| Formula | Space group | Theory | Result |
|---|---|---|---|
| CdIn2Se4 | I422 | WC | cell volume 360.2 Å³; number of formula units Z 2; volume per atom 25.73 Å³ |
| Ru3NbO8 | Cmmm | GFN1-xTB (tight binding) | volume of the conventional unit cell (Z = 2) 256.5 Å³ |
| Ca3PCl3 | Pm-3m | GGA-PBEsol | cell volume V 178.0 Å³; number of formula units Z 1 |
| PrLiS2 | R-3m | GGA-PBEsol | cell volume (hexagonal axes) 249.3 Å³; number of formula units Z 3; volume per atom 20.77 Å³ |
| Rh2Mn2MgP4 | P-3m1 | r2SCAN+rVV10 | volume of the conventional unit cell 136.1 Å³; number of atoms in the cell 9 |
| HgMgLi4 | P2_1/m | r²SCAN | conventional cell volume 218.2 Å³; number of formula units Z 2 |
| AlInB2P4 | Pmm2 | HSE | cell volume V 133.7 Å³; number of atoms in the cell 8 |
| MoGe | Pnma | GGA-PBEsol | cell volume 126.5 Å³; number of formula units Z 4 |
| RuW7 | Im-3m | GGA-PBEsol | volume of the conventional unit cell 247.1 Å³; number of atoms in the cell 16; volume per atom 15.44 Å³ |
| ZrLaNO2 | Pmma | GGA-PBEsol | unit-cell volume 141.7 Å³; number of atoms in the cell 10 |
| BaCdOPo | P63mc | r²SCAN | volume of the unit cell 237.4 Å³; number of atoms in the cell 8 |
| YNaSe2 | R-3m | r2SCAN+rVV10 | volume of the conventional unit cell (hexagonal axes, Z = 3) 301.9 Å³; volume per atom 25.16 Å³ |
| Zn3Pd | I4/mmm | optB86b-vdW | unit-cell volume (8 atoms) 112.8 Å³ |
| MnV7 | I4/mmm | GGA-PBEsol | unit-cell volume (Z = 2) 200.0 Å³ |
| L12 AlCu3 | - | PET-MAD-S 1.6 (machine-learned potential) | cell volume 48.45 Å³; number of formula units Z 1 |
| ReW3S2Se6 | P3m1 | PBE+D3(BJ) | unit-cell volume (Z = 1) 227.7 Å³ |
| TaSn2MnO8 | Immm | MACE-MPA-0 (machine-learned potential) | unit-cell volume (Z = 4) 585.5 Å³; volume per atom 12.20 Å³ |
| Fe6ZnGa | P2/m | MACE-MPA-0 (machine-learned potential) | unit-cell volume (Z = 1) 99.59 Å³; volume per atom 12.45 Å³ |
| Pb2Al2KCs | P4mm | SevenNet-0 (machine-learned potential) | volume of the conventional unit cell 225.7 Å³; number of atoms in the cell 6; volume per atom 37.62 Å³ |
| Ca2AgGa | Fm-3m | HSE | unit cell volume (Z = 4) 408.3 Å³; volume per atom 25.52 Å³ |
| Al4Cu2PtIr | Cmm2 | GGA-PBEsol | unit cell volume 215.7 Å³; number of formula units Z 2 |
| SiCCl2F6 | P2_1 | r2SCAN+rVV10 | volume of the unit cell 333.6 Å³; number of formula units Z 2 |
| Mn5La5O16 | P1 | r²SCAN | volume of the conventional unit cell 926.6 Å³; number of formula units Z 3 |
| hcp Os | - | rVV10 | unit cell volume (2 atoms) 29.42 Å³ |
| BiSn | Pm-3m | GGA-PBE | unit cell volume 59.52 Å³; number of formula units Z 1 |
| Cd3BeTe4 | Amm2 | LC-ωPBE | volume of the conventional unit cell (Z = 2) 483.0 Å³; volume per atom 30.19 Å³ |
| AgPt2Y | P4/mmm | r²SCAN | unit-cell volume (Z = 1) 71.48 Å³; volume per atom 17.87 Å³ |
| Al3Cu2Co | Fmm2 | SevenNet-l3i5 (machine-learned potential) | conventional cell volume 322.5 Å³; number of formula units Z 4 |
| V5Si | Cmmm | GGA-PBEsol | unit-cell volume (12 atoms) 153.2 Å³ |
| cubic GaBiO3 | - | r²SCAN | unit-cell volume 57.25 Å³; number of formula units Z 1 |
| Ba2CaB2Se5S | P1 | HSE | unit cell volume (Z = 1) 298.8 Å³; volume per atom 27.16 Å³ |
| Cd3Mg2SeSTe3 | C222_1 | HSE | unit-cell volume 1249 Å³; number of formula units Z 4 |